At the r2SCAN+rVV10 level, ScGaS3 in No. 159 shows an interlayer sliding barrier of 0.44 meV/Å².
According to r2SCAN+rVV10, MnCr2O8 in P-3 has an interlayer sliding barrier of 8.20 meV/Å².
According to r2SCAN+D4, 4Hb-TaSe2 in P63/mmc has an interlayer sliding barrier of 1.73 meV/Å² and an interlayer slip barrier (harder-to-shear interface if there are two) of 1.73 meV/Å².
According to rev-vdW-DF2, Bi2Se in No. 164 has an interlayer sliding barrier of 6.12 meV/Å² and an interlayer slip barrier (harder-to-shear interface if there are two) of 6.12 meV/Å².
According to r2SCAN+rVV10, Ta4MoS10 in No. 63 has an interlayer sliding barrier of 1.78 meV/Å² and an interlayer slip barrier (harder-to-shear interface if there are two) of 1.78 meV/Å².
At the r2SCAN+rVV10 level, CsMnAs in No. 129 shows an interlayer sliding barrier of 7.94 meV/Å² and an interlayer slip barrier (harder-to-shear interface if there are two) of 7.94 meV/Å².
At the optB86b-vdW level, SnGe2Sb3 in No. 12 shows an interlayer sliding barrier of 7.48 meV/Å² and an interlayer slip barrier (harder-to-shear interface if there are two) of 7.48 meV/Å².
At the rev-vdW-DF2 level, Ba3Cu4 in No. 166 shows an interlayer sliding barrier of 0.98 meV/Å² and an interlayer slip barrier (harder-to-shear interface if there are two) of 0.98 meV/Å².
At the r2SCAN+D4 level, As2Se6S in No. 12 shows an interlayer sliding barrier of 1.97 meV/Å² and an interlayer slip barrier (harder-to-shear interface if there are two) of 1.97 meV/Å².
According to r2SCAN+D4, ScSbSe3 in No. 160 has an interlayer sliding barrier of 2.09 meV/Å² and an interlayer slip barrier (harder-to-shear interface if there are two) of 2.09 meV/Å².
At the r2SCAN+rVV10 level, SnH6C2P2O6 in No. 148 shows an interlayer sliding barrier of 1.11 meV/Å² and an interlayer slip barrier (harder-to-shear interface if there are two) of 1.11 meV/Å².